Simulation summary

At the HSE06 level, Cs2AgHgF6 (space group I4/mmm) shows a largest magnitude of the magnetisation integrated over one Ag-centred atomic sphere of 0.59 Bohr magnetons.